Q: What does r²SCAN shifted to the HSE06 gap give for Ti7Zr5O24 (#3)?
A: The long-wavelength refractive index is 2.26, the high-frequency relative permittivity is 5.09, the refractive index at 589 nm is 2.32, the Δn (long-wavelength limit) is 0.146, the birefringence at a wavelength of 589 nm is 0.162 and the constringence is 26.

Task: estimate the PBEsol+SOC result for In3Au3Sr (#59).
Answer: ρ (I ∥ a) at 300 K 19 uOhm cm, ρ_b(300 K) 29 uOhm cm and resistivity ρ_c at T = 300 K 34 uOhm cm